First-principles data

Formula, Space group, Theory, Result
TaSi₃C₄, "P3m1, no. 156", SevenNet-0 (machine-learned potential), conventional cell volume 90.36 Å³; number of formula units Z 1
CaCO3, P3221, HSE06, unit cell volume (Z = 3) 182.4 Å³
NbSBr2, C2, HSE06+D3, unit cell volume 429.3 Å³; number of formula units Z 4
delta-tungsten mononitride, -, LDA, conventional cell volume (2 atoms) 19.86 Å³